{"compound": "monoclinic strontium lanthanum silver telluride SrLaAgTe₃", "space_group": "#11", "method": "r²SCAN", "cell volume V [Å³]": 407.9, "number of atoms in the cell": 12}
{"compound": "rocksalt scandium arsenide", "method": "PBE", "cell volume (8 atoms) [Å³]": 165.4, "volume per atom [Å³]": 20.67}
{"compound": "orthorhombic Al₃PAs₂", "space_group": "#21", "method": "PET-OMat-S (machine-learned potential)", "unit cell volume (Z = 4) [Å³]": 542.5}
{"compound": "monoclinic Mg₂HgSe₂Te", "space_group": "#8", "method": "PET-MAD-S 1.6 (machine-learned potential)", "unit cell volume (Z = 2) [Å³]": 355.5, "volume per atom [Å³]": 29.63}
{"compound": "tetragonal Zn₃Sb₂ (trizinc diantimonide)", "space_group": "#137", "method": "PET-OMat-S (machine-learned potential)", "unit cell volume (40 atoms) [Å³]": 1034, "volume per atom [Å³]": 25.84}
{"compound": "triclinic Ba₈SiGeBr₈", "space_group": "#2", "method": "PBEsol", "unit-cell volume [Å³]": 756.8, "number of formula units Z": 1}
{"compound": "rocksalt terbium mononitride", "method": "PBE0", "unit cell volume [Å³]": 119.3, "number of atoms in the cell": 8}
{"compound": "monoclinic B₅NP₄", "space_group": "#8", "method": "PET-OMat-S (machine-learned potential)", "volume of the unit cell (Z = 2) [Å³]": 210.0}